## trigonal silicon nitride (10-10) grown on trigonal MgO$_{2}$H$_{2}$(0001)
r2SCAN+rVV10 with HSE06 band edges results
valence offset (film less substrate): 3.01 eV
conduction offset (film less substrate): 2.61 eV

## P21/m TiS3(001) on P-3m1 Cs2PtC2(10-10)
r2SCAN+rVV10 with HSE06 band edges results
valence offset (film less substrate): -1.05 eV
conduction offset (film less substrate): -1.48 eV

## cubic gallium arsenide (110) grown on tetragonal AlInP$_{2}$(100) [zincblende (110)]
HSE06 results
remark: not checked against measurements
valence offset (film less substrate): 0.64 eV
conduction offset (film less substrate): -0.21 eV
experiment: the interface of GaAs with In0.5Al0.5P: valence band offset 0.62 eV (GaAs's edge is the higher), conduction band offset 0.31 eV (In0.5Al0.5P's edge is the higher)

## cubic strontium fluoride (111) grown on trigonal BaMg$_{2}$Sb$_{2}$(0001)
r2SCAN+rVV10 with HSE06 band edges results
valence offset (film less substrate): -5.92 eV
conduction offset (film less substrate): 1.98 eV

## ε-ZnO$_{2}$H$_{2}$(001) grown on cubic rubidium hexachloroplatinate (100)
r2SCAN+rVV10 with HSE06 band edges results
valence offset (film less substrate): -0.21 eV
conduction offset (film less substrate): 1.70 eV

## X$_{1}$-La$_{2}$SiO$_{5}$(100) grown on M'-GdTaO$_{4}$(010)
r2SCAN+rVV10 with HSE06 band edges results
remark: 4f levels left out
valence offset (film less substrate): 0.35 eV
conduction offset (film less substrate): 0.99 eV

## cubic indium phosphide (100) grown on tetragonal bismuth oxyfluoride (001)
r2SCAN+rVV10 with HSE06 band edges results
valence offset (film less substrate): 3.07 eV
conduction offset (film less substrate): 0.247 eV

## tetragonal barium tungstate (001) grown on orthorhombic silicon disulfide (010)
r2SCAN+rVV10 with HSE06 band edges results
valence offset (film less substrate): -0.96 eV
conduction offset (film less substrate): 1.38 eV

## P3121 AlPO4(0001) on I-42d CuBS2(103)
r2SCAN+rVV10 with HSE06 band edges results
valence offset (film less substrate): -2.30 eV
conduction offset (film less substrate): 2.80 eV

## orthorhombic Sr$_{2}$In$_{2}$O$_{5}$(100) grown on tetragonal AlInP$_{2}$(100) [zincblende (110)]
r2SCAN+rVV10 with HSE06 band edges results
valence offset (film less substrate): -1.50 eV
conduction offset (film less substrate): -1.39 eV

## R-3 ZnPdF6(01-12) on R-3c LaAlO3(0001)
r2SCAN+rVV10 with HSE06 band edges results
valence offset (film less substrate): -1.39 eV
conduction offset (film less substrate): -2.74 eV

## cubic NbRuSb(100) grown on cubic barium sulfide (100)
r2SCAN+rVV10 with HSE06 band edges results
valence offset (film less substrate): 2.37 eV
conduction offset (film less substrate): 0.303 eV

## Pmn21 Cu2HgSiS4(010) on R-3m GeSb2Te4(0001)
r2SCAN+rVV10 with HSE06 band edges results
valence offset (film less substrate): -1.24 eV

## tetragonal silver indium sulfide (110) grown on tetragonal cadmium silicon arsenide (110)
r2SCAN+rVV10 with dielectric-dependent hybrid r2SCAN band edges results
remark: not checked against measurements
valence offset (film less substrate): -0.84 eV
conduction offset (film less substrate): -0.62 eV

## rhombohedral alumina(0001) grown on orthorhombic RuGa$_{2}$(001)
r2SCAN+rVV10 with HSE06 band edges results
valence offset (film less substrate): -4.01 eV
conduction offset (film less substrate): 3.60 eV

## chalcopyrite copper aluminum ditelluride (103) grown on tetragonal silver aluminum selenide (103), fit 3
HSE06 results
remark: not checked against measurements
valence offset (film less substrate): 1.05 eV
conduction offset (film less substrate): 0.85 eV